Calculated properties

Hole carriers in RbAuBr$_3$ [C2/m] was studied in r2SCAN+SOC (remark: The undoped crystal's own electrons and holes change the coefficient by 10 μV/K or more up to 10¹⁹ per cm³ at 600 K and up to 10²⁰ at 900 K, and the second set's often at heavier doping and lower temperature too. Those values, of which some even have their sign reversed, hang on the gap, and on giving electrons and holes the same relaxation time. r2SCAN usually makes a gap too narrow. HSE06 gives these bands a gap of 0.76 eV), where its Seebeck coefficient at 900 K (doping 1e+18 per cm³) equals -62 μV/K, its Seebeck coefficient at 900 K (doping 1e+19 per cm³) equals 76 μV/K, its Seebeck coefficient at 900 K (doping 1e+20 per cm³) equals 250 μV/K and its Seebeck coefficient at 900 K (doping 1e+21 per cm³) equals 86 μV/K.
Within r2SCAN+SOC, free carriers (electrons) in ZnMo$_2$O$_7$ [P2$_1$] is found to have a Seebeck coefficient at 900 K (doping 1e+18 per cm³) of -817 μV/K, a Seebeck coefficient at 900 K (doping 1e+19 per cm³) of -619 μV/K, a Seebeck coefficient at 900 K (doping 1e+20 per cm³) of -420 μV/K and a Seebeck coefficient at 900 K (doping 1e+21 per cm³) of -221 μV/K.
Free carriers (electrons) in CaMgNiH$_4$ [P2$_1$3] was studied in r2SCAN+SOC, where its Seebeck coefficient at 900 K (doping 1e+18 per cm³) equals -842 μV/K, its Seebeck coefficient at 900 K (doping 1e+19 per cm³) equals -643 μV/K, its Seebeck coefficient at 900 K (doping 1e+20 per cm³) equals -445 μV/K and its Seebeck coefficient at 900 K (doping 1e+21 per cm³) equals -246 μV/K.
Free carriers (electrons) in aluminium thiophosphate (AlPS$_4$) [I222] was studied in r2SCAN+SOC, where its Seebeck coefficient at 900 K (doping 1e+18 per cm³) equals -664 μV/K, its Seebeck coefficient at 900 K (doping 1e+19 per cm³) equals -466 μV/K, its Seebeck coefficient at 900 K (doping 1e+20 per cm³) equals -272 μV/K and its Seebeck coefficient at 900 K (doping 1e+21 per cm³) equals -113 μV/K.
Within HSE06+SOC, hole carriers in ZnAl$_4$O$_7$ [C2/c] (remark: The holes are so heavy that they may hop rather than move in bands, which the calculation assumes) is found to have a Seebeck coefficient at 900 K (doping 1e+18 per cm³) of 855 μV/K, a Seebeck coefficient at 900 K (doping 1e+19 per cm³) of 657 μV/K and a Seebeck coefficient at 900 K (doping 1e+20 per cm³) of 458 μV/K.
Within r2SCAN+SOC, free carriers (electrons) in ZnSnP$_{14}$ [Pnma] is found to have a Seebeck coefficient at 900 K (doping 1e+18 per cm³) of -732 μV/K, a Seebeck coefficient at 900 K (doping 1e+19 per cm³) of -537 μV/K, a Seebeck coefficient at 900 K (doping 1e+20 per cm³) of -340 μV/K and a Seebeck coefficient at 900 K (doping 1e+21 per cm³) of -152 μV/K.
Holes in BaSrNF [R3m] was studied in r2SCAN+SOC (remark: The holes are so heavy that they may hop rather than move in bands, which the calculation assumes), where its Seebeck coefficient at 900 K (doping 1e+18 per cm³) equals 928 μV/K, its Seebeck coefficient at 900 K (doping 1e+19 per cm³) equals 730 μV/K, its Seebeck coefficient at 900 K (doping 1e+20 per cm³) equals 532 μV/K and its Seebeck coefficient at 900 K (doping 1e+21 per cm³) equals 333 μV/K.
Hole carriers in PbSnTe$_2$ [R3m] was studied in HSE06+SOC, where its Seebeck coefficient at 900 K (doping 1e+18 per cm³) equals -47 μV/K, its Seebeck coefficient at 900 K (doping 1e+20 per cm³) equals 167 μV/K and its Seebeck coefficient at 900 K (doping 1e+21 per cm³) equals 75 μV/K.
Within HSE06+SOC, free carriers (electrons) in scandium monosilicate (Sc$_2$SiO$_5$) [I4$_1$/amd] is found to have a Seebeck coefficient at 900 K (doping 1e+18 per cm³) of -602 μV/K, a Seebeck coefficient at 900 K (doping 1e+19 per cm³) of -405 μV/K, a Seebeck coefficient at 900 K (doping 1e+20 per cm³) of -214 μV/K and a Seebeck coefficient at 900 K (doping 1e+21 per cm³) of -70 μV/K.
Hole carriers in BaLaAuSeS$_2$ [Cmcm] was studied in HSE06+SOC, where its Seebeck coefficient at 900 K (doping 1e+18 per cm³) equals 705 μV/K, its Seebeck coefficient at 900 K (doping 1e+19 per cm³) equals 507 μV/K, its Seebeck coefficient at 900 K (doping 1e+20 per cm³) equals 313 μV/K and its Seebeck coefficient at 900 K (doping 1e+21 per cm³) equals 137 μV/K.
Within HSE06+SOC, holes in Y2GeO5 [C2/c] is found to have a Seebeck coefficient at 900 K (doping 1e+18 per cm³) of 762 μV/K, a Seebeck coefficient at 900 K (doping 1e+19 per cm³) of 563 μV/K, a Seebeck coefficient at 900 K (doping 1e+20 per cm³) of 364 μV/K and a Seebeck coefficient at 900 K (doping 1e+21 per cm³) of 161 μV/K.
Electrons in In3GaN4 [Cm] was studied in r2SCAN+SOC (remark: The undoped crystal's own electrons and holes change the coefficient by 10 μV/K or more up to 10¹⁸ per cm³ at 600 K and up to 10¹⁸ at 900 K, and the second set's often at heavier doping and lower temperature too. Those values hang on the gap, and on giving electrons and holes the same relaxation time. r2SCAN usually makes a gap too narrow. HSE06 gives these bands a gap of 1.02 eV), where its Seebeck coefficient at 900 K (doping 1e+18 per cm³) equals -163 μV/K and its Seebeck coefficient at 900 K (doping 1e+19 per cm³) equals -132 μV/K.
Within r2SCAN+SOC, free carriers (electrons) in YCuOS [P4/nmm] is found to have a Seebeck coefficient at 900 K (doping 1e+18 per cm³) of -532 μV/K, a Seebeck coefficient at 900 K (doping 1e+19 per cm³) of -336 μV/K, a Seebeck coefficient at 900 K (doping 1e+20 per cm³) of -162 μV/K and a Seebeck coefficient at 900 K (doping 1e+21 per cm³) of -80 μV/K.
Hole carriers in ZrCuSiP [P4/nmm] was studied in HSE06+SOC, where its Seebeck coefficient at 900 K (doping 1e+18 per cm³) equals -15 μV/K, its Seebeck coefficient at 900 K (doping 1e+19 per cm³) equals -15 μV/K and its Seebeck coefficient at 900 K (doping 1e+20 per cm³) equals -15 μV/K.
Within r2SCAN+SOC, hole carriers in antimony(III) sulfide (Sb$_2$S$_3$) [P2$_1$/c] is found to have a Seebeck coefficient at 900 K (doping 1e+18 per cm³) of 741 μV/K, a Seebeck coefficient at 900 K (doping 1e+19 per cm³) of 543 μV/K, a Seebeck coefficient at 900 K (doping 1e+20 per cm³) of 346 μV/K and a Seebeck coefficient at 900 K (doping 1e+21 per cm³) of 157 μV/K.
Within r2SCAN+SOC, hole carriers in CuIn$_2$AsS$_2$ [I$\bar{4}$m2] (remark: The undoped crystal's own electrons and holes change the coefficient by 10 μV/K or more up to 10¹⁹ per cm³ at 300 K, up to 10²⁰ at 600 K and up to 10²⁰ at 900 K, and the second set's often at heavier doping and lower temperature too. Those values, of which some even have their sign reversed, hang on the overlap, and on giving electrons and holes the same relaxation time. r2SCAN can close a real gap) is found to have a Seebeck coefficient at 900 K (doping 1e+18 per cm³) of -54 μV/K, a Seebeck coefficient at 900 K (doping 1e+19 per cm³) of -39 μV/K, a Seebeck coefficient at 900 K (doping 1e+20 per cm³) of 121 μV/K and a Seebeck coefficient at 900 K (doping 1e+21 per cm³) of 165 μV/K.
Within r2SCAN+SOC, electrons in IrP3O9 [P-1] is found to have a Seebeck coefficient at 900 K (doping 1e+18 per cm³) of -778 μV/K, a Seebeck coefficient at 900 K (doping 1e+19 per cm³) of -580 μV/K, a Seebeck coefficient at 900 K (doping 1e+20 per cm³) of -382 μV/K and a Seebeck coefficient at 900 K (doping 1e+21 per cm³) of -185 μV/K.
Free carriers (electrons) in PdPt$_3$Se$_8$ [R$\bar{3}$m] was studied in HSE06+SOC, where its Seebeck coefficient at 900 K (doping 1e+18 per cm³) equals -61 μV/K, its Seebeck coefficient at 900 K (doping 1e+19 per cm³) equals -70 μV/K, its Seebeck coefficient at 900 K (doping 1e+20 per cm³) equals -124 μV/K and its Seebeck coefficient at 900 K (doping 1e+21 per cm³) equals -72 μV/K.
Within r2SCAN+SOC, free carriers (electrons) in Te$_4$O$_9$ [R$\bar{3}$] is found to have a Seebeck coefficient at 900 K (doping 1e+18 per cm³) of -656 μV/K, a Seebeck coefficient at 900 K (doping 1e+19 per cm³) of -458 μV/K, a Seebeck coefficient at 900 K (doping 1e+20 per cm³) of -263 μV/K and a Seebeck coefficient at 900 K (doping 1e+21 per cm³) of -86 μV/K.
Within r2SCAN+SOC, free carriers (electrons) in NaCl-type caesium fluoride is found to have a Seebeck coefficient at 900 K (doping 1e+18 per cm³) of -672 μV/K, a Seebeck coefficient at 900 K (doping 1e+19 per cm³) of -474 μV/K, a Seebeck coefficient at 900 K (doping 1e+20 per cm³) of -284 μV/K and a Seebeck coefficient at 900 K (doping 1e+21 per cm³) of -120 μV/K.
Within HSE06+SOC, hole carriers in C$_4$H$_5$LiO$_2$ [C2/c] is found to have a Seebeck coefficient at 900 K (doping 1e+18 per cm³) of 722 μV/K, a Seebeck coefficient at 900 K (doping 1e+19 per cm³) of 524 μV/K and a Seebeck coefficient at 900 K (doping 1e+20 per cm³) of 326 μV/K.
Within r2SCAN+SOC, hole carriers in Y$_2$MoSiO$_8$ [I$\bar{4}$] (remark: The holes are so heavy that they may hop rather than move in bands, which the calculation assumes) is found to have a Seebeck coefficient at 900 K (doping 1e+18 per cm³) of 890 μV/K, a Seebeck coefficient at 900 K (doping 1e+19 per cm³) of 692 μV/K, a Seebeck coefficient at 900 K (doping 1e+20 per cm³) of 494 μV/K and a Seebeck coefficient at 900 K (doping 1e+21 per cm³) of 294 μV/K.
Within HSE06+SOC, hole carriers in SbAsTeSe$_2$ [R3m] is found to have a Seebeck coefficient at 900 K (doping 1e+19 per cm³) of 320 μV/K, a Seebeck coefficient at 900 K (doping 1e+20 per cm³) of 271 μV/K and a Seebeck coefficient at 900 K (doping 1e+21 per cm³) of 109 μV/K.
Within r2SCAN+SOC, free carriers (electrons) in YSc$_3$O$_6$ [Ia$\bar{3}$] is found to have a Seebeck coefficient at 900 K (doping 1e+18 per cm³) of -645 μV/K, a Seebeck coefficient at 900 K (doping 1e+19 per cm³) of -447 μV/K, a Seebeck coefficient at 900 K (doping 1e+20 per cm³) of -253 μV/K and a Seebeck coefficient at 900 K (doping 1e+21 per cm³) of -84 μV/K.
Within HSE06+SOC, holes in Ca3Al2P4 [C2/c] is found to have a Seebeck coefficient at 900 K (doping 1e+18 per cm³) of 558 μV/K, a Seebeck coefficient at 900 K (doping 1e+19 per cm³) of 361 μV/K, a Seebeck coefficient at 900 K (doping 1e+20 per cm³) of 180 μV/K and a Seebeck coefficient at 900 K (doping 1e+21 per cm³) of 67 μV/K.
Hole carriers in Y$_2$SnTe$_4$ [C2/m] was studied in r2SCAN+SOC (remark: The undoped crystal's own electrons and holes change the coefficient by 10 μV/K or more up to 10¹⁸ per cm³ at 600 K and up to 10¹⁹ at 900 K, and the second set's often at heavier doping and lower temperature too. Those values, of which some even have their sign reversed, hang on the gap, and on giving electrons and holes the same relaxation time. r2SCAN usually makes a gap too narrow. HSE06 gives these bands a gap of 0.77 eV), where its Seebeck coefficient at 900 K (doping 1e+18 per cm³) equals -75 μV/K, its Seebeck coefficient at 900 K (doping 1e+19 per cm³) equals 279 μV/K, its Seebeck coefficient at 900 K (doping 1e+20 per cm³) equals 222 μV/K and its Seebeck coefficient at 900 K (doping 1e+21 per cm³) equals 81 μV/K.
Free carriers (electrons) in Zn$_3$(AsO$_4$)$_2$·8H$_2$O [C2/m] was studied in HSE06+SOC, where its Seebeck coefficient at 900 K (doping 1e+18 per cm³) equals -531 μV/K, its Seebeck coefficient at 900 K (doping 1e+19 per cm³) equals -334 μV/K and its Seebeck coefficient at 900 K (doping 1e+20 per cm³) equals -153 μV/K.
Holes in Rb2B12H12 [Fm-3] was studied in r2SCAN+SOC (remark: The holes are so heavy that they may hop rather than move in bands, which the calculation assumes), where its Seebeck coefficient at 900 K (doping 1e+18 per cm³) equals 985 μV/K, its Seebeck coefficient at 900 K (doping 1e+19 per cm³) equals 786 μV/K, its Seebeck coefficient at 900 K (doping 1e+20 per cm³) equals 588 μV/K and its Seebeck coefficient at 900 K (doping 1e+21 per cm³) equals 389 μV/K.
Free carriers (electrons) in CaPdF$_4$ [I4/mcm] was studied in HSE06+SOC, where its Seebeck coefficient at 900 K (doping 1e+18 per cm³) equals -802 μV/K, its Seebeck coefficient at 900 K (doping 1e+19 per cm³) equals -603 μV/K, its Seebeck coefficient at 900 K (doping 1e+20 per cm³) equals -405 μV/K and its Seebeck coefficient at 900 K (doping 1e+21 per cm³) equals -211 μV/K.
Hole carriers in Au$_3$GeP$_7$ [P2$_1$/m] was studied in r2SCAN+SOC (remark: The undoped crystal's own electrons and holes change the coefficient by 10 μV/K or more up to 10²⁰ per cm³ at 300 K, up to 10²¹ at 600 K and up to 10²¹ at 900 K, and the second set's often at heavier doping and lower temperature too. Those values hang on the overlap, and on giving electrons and holes the same relaxation time. r2SCAN can close a real gap. HSE06 gives these bands no gap), where its Seebeck coefficient at 900 K (doping 1e+18 per cm³) equals 4 μV/K, its Seebeck coefficient at 900 K (doping 1e+19 per cm³) equals 5 μV/K, its Seebeck coefficient at 900 K (doping 1e+20 per cm³) equals 15 μV/K and its Seebeck coefficient at 900 K (doping 1e+21 per cm³) equals 52 μV/K.
Within r2SCAN+SOC, free carriers (electrons) in hexagonal lanthanum oxysulphide is found to have a Seebeck coefficient at 900 K (doping 1e+18 per cm³) of -777 μV/K, a Seebeck coefficient at 900 K (doping 1e+19 per cm³) of -579 μV/K, a Seebeck coefficient at 900 K (doping 1e+20 per cm³) of -382 μV/K and a Seebeck coefficient at 900 K (doping 1e+21 per cm³) of -196 μV/K.
Within r2SCAN+SOC, free carriers (electrons) in CaIn$_2$ [P6$_3$/mmc] (remark: The undoped crystal's own electrons and holes change the coefficient by 10 μV/K or more up to 10²¹ per cm³ at 300 K, up to 10²¹ at 600 K and up to 10²¹ at 900 K, and the second set's often at heavier doping and lower temperature too. Those values hang on the overlap, and on giving electrons and holes the same relaxation time. r2SCAN can close a real gap. HSE06 gives these bands no gap) is found to have a Seebeck coefficient at 900 K (doping 1e+18 per cm³) of -38 μV/K, a Seebeck coefficient at 900 K (doping 1e+19 per cm³) of -38 μV/K, a Seebeck coefficient at 900 K (doping 1e+20 per cm³) of -42 μV/K and a Seebeck coefficient at 900 K (doping 1e+21 per cm³) of -54 μV/K.